Simulation summary

BaTiS3 (barium titanium trisulfide) [R-3c, rhombohedral] by r2SCAN meta-GGA => cell volume V (hexagonal axes, Z = 6) 671.7 Å³, volume per atom 22.39 Å³
Ca5 Pd1 Sn2 [Fmmm, orthorhombic] by r2SCAN meta-GGA => unit-cell volume (64 atoms) 1913 Å³, volume per atom 29.89 Å³